BaPd2Se4 (P2_1/m, no. 11) by r²SCAN+rVV10 => n(Ba 5p) per atom summed over filled states 6.0, occupied Ba 5p band centre relative to the VBM -12.84 eV, n(Pd 4d) per atom summed over filled states 9.0, occupied Pd 4d band centre relative to the VBM -2.48 eV, n(Se 4p) per atom summed over filled states 4.6, occupied Se 4p band centre relative to the VBM -2.79 eV
Co8Au (I4/mmm, no. 139) by r2SCAN => speed of sound (shear waves, polycrystal) 2.906 km s⁻¹, θD from elastic constants 427.5 K
CaO2 (C2/c, no. 15), temperature: 300 K by r2SCAN => 3rd-order/2nd-order force ratio in percent for thermal displacements with classical statistics 22, Γ_4ph as a percentage of Γ_total for heat-carrying phonons 12, 100 × κC/(κP + κC) 2
AsP3 (Pm, no. 6), temperature: 600 K by r²SCAN+rVV10 => median free path of the heat carriers 8.3 nm, median phonon group velocity (heat-carrying modes) 2.9 km s⁻¹, median relaxation time of heat-carrying phonons 2.8 ps